Computed values

We ran r2SCAN on Mg8In3Bi2 (Cmmm, #65) and found that its interband ε2 (0.5 eV) is 27, its interband ε2 (0.75 eV) is 21, its interband ε2 (1 eV) is 26, its interband ε2 (1.25 eV) is 28, its interband ε2 (1.5 eV) is 35 and its interband ε2 (2 eV) is 29.
We ran r2SCAN on YRuGa4 (P21/m) and found that its interband ε2 (0.5 eV) is 72, its interband ε2 (0.75 eV) is 62, its interband ε2 (1 eV) is 42, its interband ε2 (1.25 eV) is 38, its interband ε2 (1.5 eV) is 30 and its interband ε2 (2 eV) is 23.
We ran r2SCAN on Sr3Zn2Ge4 (C2/m, #12) and found that its interband ε2 (3 eV) is 15 and its interband ε2 (5 eV) is 7.0.
We ran r2SCAN on Pt3Zn2 (P4/mmm, #123) and found that its interband ε2 (0.5 eV) is 72, its interband ε2 (0.75 eV) is 61, its interband ε2 (1 eV) is 28, its interband ε2 (1.25 eV) is 20, its interband ε2 (1.5 eV) is 17 and its interband ε2 (2 eV) is 17.
When Pd3InSn2 (Cmcm) is calculated with r2SCAN, the interband ε2 (0.5 eV) is 72, the interband ε2 (0.75 eV) is 44, the interband ε2 (1 eV) is 26, the interband ε2 (1.25 eV) is 13, the interband ε2 (1.5 eV) is 8.6 and the interband ε2 (2 eV) is 8.0.
We ran r²SCAN+rVV10 on Y4BiPSe2 (P2/m) and found that its interband ε2 (0.5 eV) is 15, its interband ε2 (0.75 eV) is 4.7, its interband ε2 (1 eV) is 2.9, its interband ε2 (1.25 eV) is 8.0, its interband ε2 (1.5 eV) is 4.9 and its interband ε2 (2 eV) is 5.2.
When LaPd2Al (P63/mmc) is calculated with r2SCAN, the interband ε2 (3 eV) is 10 and the interband ε2 (5 eV) is 6.7.
When Y3SeO7 (C222_1, #20) is calculated with r2SCAN, the interband ε2 (0.5 eV) is 0.24, the interband ε2 (0.75 eV) is 0.22, the interband ε2 (1 eV) is 0.28, the interband ε2 (1.25 eV) is 0.04, the interband ε2 (1.5 eV) is 0.00 and the interband ε2 (2 eV) is 0.17.
We ran r2SCAN on V6InSi (Pm-3) and found that its interband ε2 (0.5 eV) is 95, its interband ε2 (0.75 eV) is 63, its interband ε2 (1 eV) is 48, its interband ε2 (1.25 eV) is 39, its interband ε2 (1.5 eV) is 31 and its interband ε2 (2 eV) is 27.
When La2Ni3Ga2 (Cmcm, #63) is calculated with r2SCAN, the interband ε2 (3 eV) is 15 and the interband ε2 (5 eV) is 7.3.
When SrPd4Sn4 (I4/m, #87) is calculated with r2SCAN, the interband ε2 (3 eV) is 10 and the interband ε2 (5 eV) is 6.4.
When ZrTi2NbN4 (P2/m, #10) is calculated with r2SCAN, the interband ε2 (0.5 eV) is 141, the interband ε2 (0.75 eV) is 40, the interband ε2 (1 eV) is 17, the interband ε2 (1.25 eV) is 9.8, the interband ε2 (1.5 eV) is 6.5 and the interband ε2 (2 eV) is 3.3.
When La3IrAu (Cmcm, #63) is calculated with r2SCAN, the interband ε2 (3 eV) is 7.7 and the interband ε2 (5 eV) is 8.3.
We ran r2SCAN on Mg4NiCu (P6_222, #180) and found that its interband ε2 (0.5 eV) is 141, its interband ε2 (0.75 eV) is 66, its interband ε2 (1 eV) is 40, its interband ε2 (1.25 eV) is 37, its interband ε2 (1.5 eV) is 29 and its interband ε2 (2 eV) is 19.
When Ca6Ge2ON (Fm-3m) is calculated with r2SCAN, the interband ε2 (3 eV) is 7.0 and the interband ε2 (5 eV) is 6.8.
We ran r²SCAN+rVV10 on Y4BiAs2Se (P2/m, #10) and found that its interband ε2 (0.5 eV) is 3.7, its interband ε2 (0.75 eV) is 1.1, its interband ε2 (1 eV) is 1.6, its interband ε2 (1.25 eV) is 2.7, its interband ε2 (1.5 eV) is 4.7 and its interband ε2 (2 eV) is 6.8.